{"formula": "Ba2GaBiP(001) surface", "sg": "P21/m, No. 11", "case": "terminated by Ba over Bi", "xc": "r2SCAN+rVV10", "outer atoms move out from slab middle (Ba) [Å]": -0.17}
{"formula": "PbFCl-type NdSF(100) surface", "case": "terminated by NdSF over NdSF", "xc": "r2SCAN", "outer atoms move out from slab middle (Nd) [Å]": -0.06, "outer atoms move out from slab middle (S) [Å]": 0.03, "outer atoms move out from slab middle (F) [Å]": 0.96}
{"formula": "Zn2Ti3O8(110) surface", "sg": "C2/m, No. 12", "case": "terminated by O over O and Zn", "xc": "r2SCAN", "outer atoms move out from slab middle (O) [Å]": 0.00}
{"formula": "C15 LaMg2(110) surface", "case": "terminated by half a plane of Mg over LaMg", "xc": "r2SCAN", "outer atoms move out from slab middle (Mg) [Å]": -0.17}
{"formula": "MoCr2C(010) surface", "sg": "Cmcm, No. 63", "case": "terminated by C over 2 Cr", "xc": "r2SCAN", "outer atoms move out from slab middle (C) [Å]": -0.39}
{"formula": "ordered Sn0.125Ge0.875Te(11-20) surface", "sg": "R3m, No. 160", "case": "terminated by half a plane of Ge4Te4 over SnGe3Te4", "xc": "r2SCAN+rVV10", "outer atoms move out from slab middle (Te) [Å]": 0.00, "outer atoms move out from slab middle (Ge) [Å]": -0.36}
{"formula": "Pt(110) surface", "case": "terminated by half a plane of Pt over Pt", "xc": "r2SCAN", "outer atoms move out from slab middle (Pt) [Å]": -0.25}
{"formula": "WO3(100) surface", "sg": "Pbcm, No. 57", "case": "terminated by half a plane of O over W", "xc": "r2SCAN", "outer atoms move out from slab middle (O) [Å]": 0.13}
{"formula": "β-Ca3Al2N4(110) surface", "case": "terminated by Ca over N", "xc": "r2SCAN", "outer atoms move out from slab middle (Ca) [Å]": -0.02}
{"formula": "orthorhombic Ta2NiSe5(041) surface", "case": "terminated by Se (out of 3 Se) over Se, half a plane of Ta, Ni, Se, Ta, 3 Se, 2 Se (out of 3 Se) and Se", "xc": "r2SCAN+rVV10", "outer atoms move out from slab middle (Se) [Å]": -0.28}
{"formula": "TbRhO3", "sg": "Pnma", "case": "(010) surface, ending in half a plane of Rh over O", "xc": "r2SCAN", "outer atoms move out from slab middle (Rh) [Å]": -0.24}
{"formula": "umangite (Cu3Se2)", "case": "(100) face, terminated by half a plane of Cu over Cu and Se", "xc": "r2SCAN", "outer atoms move out from slab middle (Cu) [Å]": -1.38}
{"formula": "SrRhF6(1-10) surface", "sg": "P-1, No. 2", "case": "terminated by F over F and F", "xc": "r2SCAN", "outer atoms move out from slab middle (F) [Å]": -0.01}
{"formula": "SnIrS(001) surface", "sg": "P21/c, No. 14", "case": "terminated by S over Sn", "xc": "r2SCAN", "outer atoms move out from slab middle (S) [Å]": -0.43}
{"formula": "Ca3MnN3", "sg": "Cmcm", "case": "(111) surface, ending in Ca over Ca and N", "xc": "r2SCAN", "outer atoms move out from slab middle (Ca) [Å]": -0.16}
{"formula": "Li2ZnSiO4(120) surface", "sg": "Pmn21, No. 31", "case": "terminated by Li over O, Zn, half a plane of O and LiO", "xc": "r2SCAN", "outer atoms move out from slab middle (Li) [Å]": -0.08}
{"formula": "orthorhombic MoGe2(001) surface", "case": "terminated by Ge over Ge and Mo", "xc": "r2SCAN", "outer atoms move out from slab middle (Ge) [Å]": -0.26}
{"formula": "Te(10-11) surface", "sg": "R-3, No. 148", "case": "terminated by Te over Te, Te, Te and Te", "xc": "r2SCAN+rVV10", "outer atoms move out from slab middle (Te) [Å]": -0.04}
{"formula": "Fe5CoAl6(011) surface", "sg": "P2/m, No. 10", "case": "terminated by half a plane of Co over Al", "xc": "r2SCAN", "outer atoms move out from slab middle (Co) [Å]": -0.40}
{"formula": "TbH3", "sg": "P-3c1", "case": "(10-10) surface, ending in H over TbH2", "xc": "r2SCAN", "outer atoms move out from slab middle (H) [Å]": -0.26}
{"formula": "BaGdAuSe3", "sg": "Cmcm", "case": "(010) surface, ending in half a plane of Ba over 2 Se", "xc": "r2SCAN+rVV10", "outer atoms move out from slab middle (Ba) [Å]": -0.51}
{"formula": "Fe6GaSi(101) surface", "sg": "P4/mmm, No. 123", "case": "terminated by half a plane of Fe over 2 Fe and GaSi", "xc": "r2SCAN", "outer atoms move out from slab middle (Fe) [Å]": -0.28}
{"formula": "ScPtGa2(010) surface", "sg": "Cmcm, No. 63", "case": "terminated by Pt over 2 Ga", "xc": "r2SCAN", "outer atoms move out from slab middle (Pt) [Å]": -0.32}
{"formula": "CmPt2(100) surface", "sg": "Fd-3m, No. 227", "case": "terminated by half a plane of Cm over 2 Pt", "xc": "r2SCAN", "outer atoms move out from slab middle (Cm) [Å]": -0.21}